First-principles data

Formula	Symmetry	Functional	Result
gamma-AlTi	P4/mmm, #123	CHGNet 0.3.0 (machine-learned potential)	volume of the unit cell (Z = 1) 32.60 Å³
1T-VSe2	P-3m1, #164	MS2	volume of the unit cell (3 atoms) 65.31 Å³; volume per atom 21.77 Å³
ZnCaSbH	P3m1, #156	PET-MAD-S 1.6+D3(BJ) (machine-learned potential)	volume of the unit cell 76.42 Å³; number of atoms in the cell 4
SnInCuTe4	I-4, #82	r2SCAN+SOC	volume of the unit cell 471.3 Å³; number of formula units Z 2
CdAgCl3	C2/m, #12	DFT-LDA	volume of the unit cell 456.5 Å³; number of atoms in the cell 20
ZrNbFe	Amm2	r2SCAN meta-GGA	volume of the unit cell 421.2 Å³; number of formula units Z 8
CuNi5B6	Amm2, #38	r2SCAN meta-GGA	volume of the unit cell 193.2 Å³; number of formula units Z 2; volume per atom 8.050 Å³
Zr2NbCN2	Imm2, #44	r2SCAN+rVV10	volume of the unit cell 141.9 Å³; number of atoms in the cell 12; volume per atom 11.83 Å³
CsCl-type PdMg	Pm-3m, #221	r2SCAN meta-GGA	volume of the unit cell (Z = 1) 31.39 Å³
CrB-type YGe	-	MACE-MPA-0 (machine-learned potential)	volume of the unit cell (Z = 4) 184.2 Å³; volume per atom 23.03 Å³
AlAgSiS4	I-4, #82	r2SCAN meta-GGA	volume of the unit cell (Z = 2) 308.6 Å³; volume per atom 22.04 Å³
YbRh3Ga2	P6/mmm	r2SCAN meta-GGA	volume of the unit cell (Z = 1) 101.2 Å³
NbVB2	Amm2	r2SCAN meta-GGA	volume of the unit cell (Z = 2) 82.11 Å³
SnHfCuO5	P21/c, #14	r2SCAN+rVV10	volume of the unit cell (Z = 8) 714.2 Å³
W5Ti3	Im-3m, #229	PET-MAD-S 1.6 (machine-learned potential)	volume of the unit cell 255.7 Å³; number of atoms in the cell 16
LiSr2AgSb2	P-6m2	BEEF-vdW	volume of the unit cell (Z = 1) 175.8 Å³
RbO3Cl	R3m, #160	DFT (PBEsol)	volume of the unit cell (hexagonal axes) 261.9 Å³; number of atoms in the cell 15
HgLi2Se2	P3m1, #156	r2SCAN+rVV10	volume of the unit cell 105.1 Å³; number of formula units Z 1; volume per atom 21.01 Å³
Au2Pd2AgNi	P3m1, #156	DFT (PBEsol)	volume of the unit cell 90.77 Å³; number of atoms in the cell 6; volume per atom 15.13 Å³
CdPb3STe3	R3m, #160	PET-OMAD-S (machine-learned potential)	volume of the unit cell (hexagonal axes, 24 atoms) 712.9 Å³; volume per atom 29.70 Å³
ZrScP2	R-3m, #166	PET-OMat-S (machine-learned potential)	volume of the unit cell (hexagonal axes, Z = 3) 222.8 Å³; volume per atom 18.57 Å³
IrBeSi	Pnma	r2SCAN meta-GGA	volume of the unit cell 143.6 Å³; number of atoms in the cell 12
AgSbS2	Pnma, #62	r2SCAN meta-GGA	volume of the unit cell 382.5 Å³; number of formula units Z 4
Ra5Sb4Te3	P-3m1, #164	r2SCAN+rVV10	volume of the unit cell 511.0 Å³; number of atoms in the cell 12; volume per atom 42.58 Å³
RuGe2	Cmce	r2SCAN meta-GGA	volume of the unit cell 761.3 Å³; number of atoms in the cell 48
BaLaMnF7	P21/c	r2SCAN+U	volume of the unit cell 582.0 Å³; number of atoms in the cell 40
GeS2	I-42d	r2SCAN meta-GGA	volume of the unit cell 290.8 Å³; number of atoms in the cell 12
Tc12Re12ZrGe4	I-43m, #217	r2SCAN meta-GGA	volume of the unit cell (Z = 2) 870.6 Å³; volume per atom 15.01 Å³
Sn3Pt2	P21/m, #11	r2SCAN meta-GGA	volume of the unit cell (Z = 2) 228.5 Å³
Al3Cu2	P-3m1, #164	EAM (force field)	volume of the unit cell 79.78 Å³; number of atoms in the cell 5; volume per atom 15.96 Å³
KS	P-6m2, #187	HSE06 hybrid DFT	volume of the unit cell (4 atoms) 124.7 Å³
Cr2BaAs2O8	P1, #1	PBE+U	volume of the unit cell (Z = 1) 215.5 Å³